orthorhombic KNaGa2Bi2Sb6 [Pmn21] by r²SCAN+rVV10 => unit cell volume (24 atoms) 764.4 Å³, volume per atom 31.85 Å³
trigonal CdHgAsCl [P3m1] by DFT (PBE) => volume of the unit cell 126.8 Å³, number of atoms in the cell 4, volume per atom 31.70 Å³
tetragonal V5CrRu4 [P4/mmm] by r²SCAN+rVV10 => volume of the unit cell (Z = 1) 129.8 Å³
cubic nickel disilicide [Fm-3m] by r2SCAN meta-GGA => unit-cell volume (Z = 4) 156.0 Å³
monoclinic Li2MnSnO4 [Pc] by r2SCAN meta-GGA => volume of the conventional unit cell (16 atoms) 194.9 Å³
rhombohedral KYIn2I6 [R3] by HSE06 hybrid DFT => unit cell volume (hexagonal axes) 1437 Å³, number of formula units Z 3, volume per atom 47.91 Å³
rhombohedral KLi6BiO6 [R-3m] by AM05 => unit cell volume (hexagonal axes) 462.8 Å³, number of atoms in the cell 42, volume per atom 11.02 Å³
triclinic C12H4I4Te2S4 [P-1] by r²SCAN+D3(BJ) => volume of the conventional unit cell 515.6 Å³, number of atoms in the cell 26
BaGa3Si [I4mm] by PET-MAD-S 1.6 (machine-learned potential) => unit cell volume 218.0 Å³, number of formula units Z 2, volume per atom 21.80 Å³
hexagonal CaMg4Hf [P-6m2] by DFT (PBE) => unit-cell volume (Z = 2) 296.0 Å³, volume per atom 24.66 Å³
chalcopyrite AgGaSe2 [I-42d] by DFT (PBEsol) => cell volume V (16 atoms) 389.0 Å³, volume per atom 24.31 Å³
trigonal NaTe3 [P-3c1] by r2SCAN meta-GGA => unit cell volume 1589 Å³, number of atoms in the cell 48
monoclinic InGa2Al3N6 [Cm] by DFT (PBEsol) => unit cell volume (24 atoms) 276.5 Å³
rock-salt HfN [Fm-3m] by optB88-vdW => unit cell volume (Z = 4) 93.94 Å³
monoclinic Ag2In4Ni2BiSb3 [C2] by MACE-MPA-0 (machine-learned potential) => cell volume (24 atoms) 536.3 Å³
rhombohedral Zr5C2O3 [R-3m] by DFT-LDA => volume of the unit cell (hexagonal axes, 30 atoms) 356.0 Å³